{"formula": "MnFe2Ni", "sg": "R-3m", "xc": "r2SCAN", "remark": "another spin order may be lower", "magnetic moment [μB/formula unit]": 9.90}
{"formula": "EuSiCO", "sg": "P3m1", "xc": "r2SCAN", "remark": "another spin order may be lower", "magnetic moment [μB/formula unit]": 6.11}
{"formula": "Th2Se3", "sg": "P-4m2", "xc": "r2SCAN", "magnetic moment [μB/formula unit]": 0.00}
{"formula": "LiPdH3", "sg": "R-3c", "xc": "r2SCAN", "magnetic moment [μB/formula unit]": 0.00}
{"formula": "MgRu15C64O64", "sg": "C2/m", "xc": "r2SCAN+rVV10", "magnetic moment [μB/formula unit]": 0.00}
{"formula": "EuZnIn12Se7S7", "sg": "R3", "xc": "r2SCAN+rVV10", "remark": "the magnetic order is undecided", "magnetic moment [μB/formula unit]": 7.0}
{"formula": "RhBe3", "sg": "I4/mmm", "xc": "r2SCAN", "magnetic moment [μB/formula unit]": 0.00}
{"formula": "Li2BaSnS4", "sg": "I-42m", "xc": "r2SCAN", "magnetic moment [μB/formula unit]": 0.00}
{"formula": "LuNi2B2", "sg": "C2/c", "xc": "r2SCAN", "magnetic moment [μB/formula unit]": 0.00}
{"formula": "In6TeO12", "sg": "R-3", "xc": "HSE06", "magnetic moment [μB/formula unit]": 0.00}
{"formula": "CePt3B", "sg": "P4mm", "xc": "PBE", "magnetic moment [μB/formula unit]": 0.7}
{"formula": "KAlV3O8", "sg": "Cm", "xc": "r2SCAN", "magnetic moment [μB/formula unit]": 3.00}